Simulation summary

formula, symmetry, method, remark, result
Sr2BiSbO6, P2_1/c, r2SCAN meta-GGA, -, volume of the unit cell 294.2 Å³; number of atoms in the cell 20; volume per atom 14.71 Å³
Zr5Rh, Cmcm, r2SCAN meta-GGA, -, cell volume 522.0 Å³; number of atoms in the cell 24
B33 ZrNi, Cmcm, r2SCAN meta-GGA, -, volume of the conventional unit cell (8 atoms) 132.3 Å³; volume per atom 16.54 Å³
epsilon-FeO(OH), -, r2SCAN meta-GGA, -, conventional cell volume (Z = 2) 65.92 Å³
Pt2CuAl, Pmmm, TM, -, volume of the unit cell 54.29 Å³; number of atoms in the cell 4
MgZn3S4, Pmc2_1, DFT (PBEsol), -, unit-cell volume 320.6 Å³; number of formula units Z 2
KCoMnF6, Imma, PBE+U, -, unit cell volume (Z = 4) 571.7 Å³
In2GaAlSb3As, P1, r2SCAN meta-GGA, -, cell volume 241.9 Å³; number of formula units Z 1; volume per atom 30.23 Å³
WAu5ZnPd, Fmm2, MACE-MPA-0 (machine-learned potential), -, volume of the unit cell 546.1 Å³; number of formula units Z 4; volume per atom 17.07 Å³
BaCo2As2, I4/mmm, SevenNet-0 (machine-learned potential), -, conventional cell volume (Z = 2) 199.9 Å³
Ta2CrSi6, C222, r2SCAN meta-GGA, -, volume of the unit cell (18 atoms) 246.6 Å³
BaSrTi2O6, Fm-3m, DFT (PBEsol), -, volume of the unit cell (40 atoms) 487.7 Å³
RbHgPdBr5, C2/c, r2SCAN+rVV10, -, conventional cell volume 1040 Å³; number of atoms in the cell 32; volume per atom 32.50 Å³
PdCuIn, P-6m2, r2SCAN meta-GGA, -, unit-cell volume 191.0 Å³; number of atoms in the cell 12; volume per atom 15.91 Å³
Al4As3P, P-43m, LAK, -, volume of the conventional unit cell 182.4 Å³; number of formula units Z 1
BaTiS2, P2_1/m, r2SCAN meta-GGA, -, unit cell volume 191.8 Å³; number of formula units Z 2
Sc2WB6, P6/mmm, DFT-LDA, -, unit-cell volume (9 atoms) 79.96 Å³
Na2SnCl4, Cmmm, r2SCAN meta-GGA, -, volume of the unit cell (14 atoms) 371.2 Å³; volume per atom 26.51 Å³
Hg2WMoO8, Pc, r2SCAN meta-GGA, -, volume of the conventional unit cell 338.2 Å³; number of formula units Z 2
Li2BaBi2, I4/mmm, DFT (PBE), -, conventional cell volume (20 atoms) 572.8 Å³
(NH4)3CsSn4Cl12, I23, r2SCAN+rVV10, -, unit cell volume (Z = 2) 1322 Å³
LaSe2, P2_1/c, r2SCAN meta-GGA, -, volume of the conventional unit cell 316.5 Å³; number of formula units Z 4
hydrophilite (CaCl2), -, r2SCAN+D3(BJ)-ATM, -, unit-cell volume 165.0 Å³; number of formula units Z 2
Ni2TiO4, Fd-3m, r2SCAN+U, -, volume of the conventional unit cell (56 atoms) 582.4 Å³
Cu3Ge15O26, Pm, r2SCAN meta-GGA, -, conventional cell volume 448.8 Å³; number of formula units Z 1; volume per atom 10.20 Å³
La2Ni3AgSi4, P-4m2, r2SCAN meta-GGA, -, unit cell volume 169.2 Å³; number of formula units Z 1
Sr3Sb2O8, R-3m, r2SCAN meta-GGA, -, "cell volume V (hexagonal axes, Z = 3) 614.9 Å³"
BaTa2Se4, Imm2, r2SCAN meta-GGA, -, conventional cell volume (14 atoms) 352.8 Å³
MnFeSe2I, C2/m, r2SCAN+rVV10, -, conventional cell volume (20 atoms) 522.8 Å³
Sr2PbGe3Sb3As, Cm, r2SCAN meta-GGA, -, cell volume (Z = 2) 591.0 Å³; volume per atom 29.55 Å³
BaIn2Se4, Cccm, r2SCAN meta-GGA, -, cell volume 899.1 Å³; number of atoms in the cell 28
InGaSe2, P21/m, DFT (PBEsol), doubtful: it relaxed to a cell whose proportions differ from the given one's by over 8%, unit cell volume 234.4 Å³; number of formula units Z 2